First-principles data

DFT (PBEsol) gives SrPtGa (P-6m2, hexagonal) a minimum optical phonon frequency ω_min at the Γ point (imaginary modes negative) of 78.75 cm^-1, an ab-plane electron-phonon resistivity at 300 K of 18.88 uOhm cm, a phonon contribution to the c-axis resistivity at 300 K of 44.24 uOhm cm, an electron-phonon coupling constant λ of 0.552 and an electron mean free path at 300 K of 5.727 nm. DFT (r2SCAN) gives Hf3Pd2Zn4 (C2/m, monoclinic) an unscreened free-electron (Drude) plasma energy of 4.13 eV, a minimum unscreened ħω_p over polarizations of 3.31 eV, a lowest plasmon energy ħω_pl of 14.93 eV, a −ε1/ε2 at 633 nm of 0.13, a solar absorptance of an opaque sample of 39 % and a light transmittance τv of a 10 nm layer of 20 %. r2SCAN+rVV10 shifted to the HSE06 gap predicts that SiS2-type beryllium chloride has a refractive index for 589 nm light polarised parallel to the a-axis of 1.67, a refractive index along the b axis at 589 nm of 1.67 and a refractive index along the c axis at 589 nm of 1.72. Measurements on BeCl2 (phase not stated) find a refractive index of 1.719 (293 K). DFT (PBEsol) gives TaNO (C2/m, monoclinic) (+2.4% biaxial strain in the (100) plane) a strain energy per atom of 16.87 meV/atom and a mean in-plane stress (negative in compression) of 8.370 GPa. DFT (r2SCAN) predicts that AgSb5O13 (Cmcm) has a CBM effective mass of 0.30 m0. r2SCAN+U predicts that CoGeTeO6 (P-31c, trigonal) (at 600 K) has a median phonon MFP for thermal transport of 21 nm, a median vg of heat-carrying phonons of 3.4 km/s and a τ_median of heat-conducting phonons of 5.8 ps. DFT (r2SCAN) predicts that Mg2Ir5ZnP2 (P4/mbm) has an unscreened free-electron (Drude) plasma energy of 4.05 eV, a minimum unscreened ħω_p over polarizations of 2.86 eV, a lowest plasmon energy ħω_pl of 20.58 eV, a −ε1/ε2 at 633 nm of 0.06 and a solar absorptance of an opaque sample of 42 %. SevenNet-l3i5 (machine-learned potential) gives SrCaHgF6 (Imm2, orthorhombic) a mean atomic volume of 15.3 Å^3/atom.